DFT results

- Bi3Sn5 (R3m): GGA-PBEsol volume of the unit cell (hexagonal axes, Z = 3) 710.2 Å³, volume per atom 29.59 Å³
- HgFr (Cmcm): r²SCAN volume of the unit cell (8 atoms) 411.6 Å³
- GaSc5N6 (P4/mmm): r²SCAN volume of the unit cell 134.2 Å³, number of formula units Z 1
- Sc2Ge2Se7 (C2/m): GGA-PBEsol volume of the unit cell 580.4 Å³, number of formula units Z 2
- kesterite SnZnCu2Se4: HSE volume of the unit cell (16 atoms) 375.5 Å³
- TiCoAgCu (F-43m): GGA-PBEsol volume of the unit cell 214.2 Å³, number of atoms in the cell 16
- Cd3MgSe2Te2 (Pm): MACE-MPA-0+D3(BJ) (machine-learned potential) volume of the unit cell (8 atoms) 251.8 Å³, volume per atom 31.48 Å³
- WRb12O6 (R-3): r²SCAN volume of the unit cell (hexagonal axes) 2513 Å³, number of atoms in the cell 57, volume per atom 44.08 Å³
- PdNa2H6 (P42/mnm): r²SCAN volume of the unit cell 212.0 Å³, number of atoms in the cell 18, volume per atom 11.78 Å³
- Ir3Ru2NiBa3As6 (F222): GGA-PBEsol volume of the unit cell (60 atoms) 1237 Å³, volume per atom 20.62 Å³
- Mn3Li8Si4O15 (Cm): r2SCAN+U volume of the unit cell (Z = 4) 1272 Å³
- h-MnHoO3: GGA-PBEsol volume of the unit cell (30 atoms) 357.9 Å³
- Li3B2N2 (Immm): r2SCAN+rVV10 volume of the unit cell (Z = 2) 108.9 Å³, volume per atom 7.780 Å³
- InScLiCa (F-43m): SevenNet-l3i5 (machine-learned potential) volume of the unit cell (Z = 4) 400.7 Å³, volume per atom 25.04 Å³
- Ti2Pd2In (P4/mbm): GGA-PBEsol volume of the unit cell (10 atoms) 165.6 Å³
- Pt10WCr (I4/mmm): GGA-PBEsol volume of the unit cell (Z = 2) 354.1 Å³, volume per atom 14.76 Å³